First-principles data

Experiment gives In2S3 (I41/amd) a formation enthalpy of -355.8 kJ/mol (298 K). LDA predicts that epsilon-In2S3 has an E_form of -0.68 eV per atom.
r2SCAN predicts that NaNiH3 in Pm-3m has a NN Ni–H separation of 1.70 angstrom and a NN Na–H separation of 2.40 angstrom.